When hexagonal boron nitride is calculated with r2SCAN+rVV10, the total spin moment is 0.00 μB per formula unit.
We ran r²SCAN on MnFe4SiB2 (I4/mcm) and found that its total spin moment is 11.0 μB per formula unit.
When CsSnAs (P63mc) is calculated with r2SCAN+rVV10, the total spin moment is 0.00 μB per formula unit.
When WVS4 (P-6m2) is calculated with PBE+D3(BJ) (remark: another spin order may be lower), the total spin moment is 0.73 μB per formula unit.
When CaTi2SnO6 (Pmn21) is calculated with r²SCAN, the total spin moment is 0.00 μB per formula unit.
When Ti5NbMo4Co2 (I4/mmm) is calculated with r²SCAN (remark: another spin order may be lower), the total spin moment is 0.75 μB per formula unit.
We ran r2SCAN+U on CrZrSbO6 (P42nm) and found that its total spin moment is 0.00 μB per formula unit.
We ran r²SCAN on Bi2O(SeO4)2 (P-1) and found that its total spin moment is 0.00 μB per formula unit.
When SiTeSe (P21/c) is calculated with r2SCAN+rVV10, the total spin moment is 0.00 μB per formula unit.
We ran LDA on VHfS4 (P-6m2) (remark: another spin order may be lower) and found that its total spin moment is 0.60 μB per formula unit.
We ran r2SCAN+rVV10 on Y2Se2S (Immm) and found that its total spin moment is 0.00 μB per formula unit.
We ran GGA-PBE on YbZnGaH (P4/nmm) and found that its total spin moment is 0.00 μB per formula unit.
When BaTi3O7 (barium trititanate) (C2/m) is calculated with r²SCAN, the total spin moment is 0.00 μB per formula unit.
When Sr8AgZn2 (C2/m) is calculated with r²SCAN, the total spin moment is 0.00 μB per formula unit.
When FeRh4ZnPb2 (P4/mmm) is calculated with BEEF-vdW (remark: another spin order may be lower), the total spin moment is 3.89 μB per formula unit.
We ran r²SCAN on Cs2RhO3 (Immm) (remark: the magnetic order is undecided) and found that its total spin moment is 0.00 μB per formula unit.
When Ta4Nb3Mo2 (P-1) is calculated with r²SCAN, the total spin moment is 0.00 μB per formula unit.
When SnGe2O6 (P42/mnm) is calculated with r²SCAN, the total spin moment is 0.00 μB per formula unit.
We ran HSE on β-chromic phosphate and found that its total spin moment is 0.00 μB per formula unit.
We ran r²SCAN on Mn2CoB2 (Cmmm) and found that its total spin moment is 6.94 μB per formula unit.
When CaCd2As2 (P-3m1) is calculated with r²SCAN, the total spin moment is 0.00 μB per formula unit.
When BaIr2Si2 (I4/mmm) is calculated with GGA-PBE, the total spin moment is 0.00 μB per formula unit.
When Cu2NiGeS4 (Fmm2) is calculated with optPBE-vdW (remark: doubtful; other calculations of this phase find no net moment), the total spin moment is 0.60 μB per formula unit.
We ran r²SCAN on CsFe2SiAs (I4mm) (remark: another spin order may be lower) and found that its total spin moment is 2.69 μB per formula unit.